Q: What does r²SCAN+rVV10 give for La4SnTe2Se (P2/m) (remark: metallic, and in good metals electrons carry most of the heat)?
A: The B/G is 1.86, the compressional wave velocity is 4.00 km/s, the v<sub>t</sub> is 2.24 km/s, the average speed of sound is 2.49 km/s, the θ<sub>D</sub> is 231 K and the glass limit of κ<sub>lat</sub> is 0.46 W m⁻¹ K⁻¹.

Q: What does LDA give for InNiSc<sub>2</sub> (P4/mmm, tetragonal) (remark: doubtful: it includes the strain energy of another functional's geometry)?
A: The E<sub>f</sub> is -0.52 eV per atom.

Q: What does r²SCAN+rVV10 give for Fm-3m ZrB12(111) on R-3m Al4C3(0001)?
A: The shortest distance across the interface is 1.75 Å and the interfacial dipole is 1.85 eV.

Task: estimate the r²SCAN result for gallium at the hafnium position (GaHf) in ordered Hf<sub>0.5</sub>Zr<sub>0.5</sub>O<sub>2</sub> (Pc, monoclinic) (an ordered alloy) (remark: some electrons of Ga_Hf(-3) may be the host's own; the host may rearrange around Ga_Hf(-3)).
Answer: metastable (2-/3-) triple acceptor level above the valence band 4.42 eV

Q: What does HSE06 give for orthorhombic Sb2Se3 (Pnma)?
A: The calculated smallest direct band-gap energy E<sub>g</sub>,dir is 0.76 eV, the bandgap calculated with spin–orbit coupling (SOC) is 0.69 eV and the calculated min. direct gap (incl. SOC) is 0.69 eV.
Measurements on it find a smallest direct gap of 1.17 eV (orthorhombic, 298 K) and a band gap of 1.2 eV (orthorhombic).

Q: What does r²SCAN+SOC give for BiCuSnS4 (Imma) (remark: The undoped crystal's own electrons and holes change the coefficient by 10 μV/K or more up to 10²⁰ per cm³ at 300 K, up to 10²⁰ at 600 K and up to 10²¹ at 900 K, and the second set's often at heavier doping and lower temperature too. Those values, of which some even have their sign reversed, hang on the overlap, and on giving electrons and holes the same relaxation time. r2SCAN can close a real gap. HSE06 gives these bands a gap of 0.29 eV)?
A: The carrier concentration n = p in the undoped material at 300 K is 2.4e+19 cm^-3, the carrier concentration n = p in the undoped material at 600 K is 6.8e+19 cm^-3 and the carrier concentration n = p in the undoped material at 900 K is 1.4e+20 cm^-3.

Task: estimate the r²SCAN result for HfZrPt4Al2 (P-6m2).
Answer: shortest Pt–Al bond length 2.57 Å, shortest Hf–Pt bond length 2.83 Å and shortest Zr–Pt bond length 2.84 Å

Q: What does r²SCAN give for Ti<sub>6</sub>N (P-31m, trigonal)?
A: The density ρ is 4.64 g/cm3, the energy above the lowest-energy combination of other phases is 21 meV per atom, the cohesion energy is 5.29 eV per atom and the total density of states (TDOS) at E<sub>F</sub> is 0.75 per eV per atom.

Task: estimate the r²SCAN result for Ag2C2O5 (P1).
Answer: mean Bader atomic volume of silver 18.9 Å³, mean Bader atomic volume of carbon 3.2 Å³ and mean Bader atomic volume of oxygen 13.1 Å³

Q: What does r²SCAN give for Cd<sub>2</sub>Ba<sub>4</sub>Sb<sub>3</sub>P (Cm, monoclinic) (on the lattice of Ba4Zn2Sb3P)?
A: The calculated lowest direct bandgap is 0.781 eV.

Q: What does r²SCAN give for Ni3PdZn4 (R-3m)?
A: The logarithmic volume derivative of the magnetic moment is 14.1 and the modulus of hydrostatic compression is 163 GPa.

Q: What does HSE06 give for C<sub>12</sub>H<sub>16</sub>K<sub>2</sub>N<sub>12</sub>O<sub>16</sub>Zn (C2/m, monoclinic)?
A: The high-frequency dielectric constant ε<sub>∞</sub> is 2.58, the refractive index is 1.61, the optical anisotropy Δn is 0.277, the sub-gap reflectivity R is 0.054 and the α<sub>e</sub> is 45.8 Å³ per formula unit.

Task: estimate the rVV10 result for Sn<sub>2</sub>ZrS<sub>2</sub>Se<sub>4</sub> (P3m1, trigonal) (+2.4% uniaxial strain along [0001], other dimensions held).
Answer: wavenumber of the lowest-lying optical phonon at the Brillouin zone centre (negative if imaginary) 16.71 cm^-1

Q: What does r²SCAN+SOC give for electrons in monoclinic GaAlO3 (C2/m)?
A: The absolute Seebeck coefficient S(T = 600 K) at doping level N = 1e+18 cm⁻³ is -449 μV K⁻¹, the absolute Seebeck coefficient S(T = 600 K) at doping level N = 1e+19 cm⁻³ is -255 μV K⁻¹ and the absolute Seebeck coefficient S(T = 600 K) at doping level N = 1e+20 cm⁻³ is -95 μV K⁻¹.

Task: estimate the r²SCAN result for GaInZnO<sub>4</sub> (R3m, rhombohedral).
Answer: B/G 2.84, compressional wave velocity 6.44 km/s, v<sub>t</sub> 3.15 km/s, average speed of sound 3.54 km/s, θ<sub>D</sub> 465 K and glass limit of κ<sub>lat</sub> 1.4 W m⁻¹ K⁻¹

Q: What does r²SCAN+U give for VAlO<sub>3</sub> (P2<sub>1</sub>/m, monoclinic) (at 600 K)?
A: The lattice thermal conductivity (κ<sub>l</sub>) along [100] is 9.5 W m⁻¹ K⁻¹, the phonon thermal conductivity along b is 14 W m⁻¹ K⁻¹ and the c-axis phonon thermal conductivity k<sub>ph</sub> is 9.7 W m⁻¹ K⁻¹.